Simulation summary

1. orthorhombic LiYb(CN2)2 [Pbcn, No. 60]: r²SCAN Li-site V_zz 0.035 ×10²¹ V/m², asymmetry parameter of the electric field gradient at Li 0.82, size of the Li NMR quadrupolar coupling C_Q 0.034 MHz, Li NQR frequency ν_NQR (highest line) 0.019 MHz, C-site V_zz -4.20 ×10²¹ V/m², asymmetry parameter of the electric field gradient at C 0.02
2. hexagonal Lu2Ni12As7 [P-6, No. 174]: r²SCAN bulk modulus 163 GPa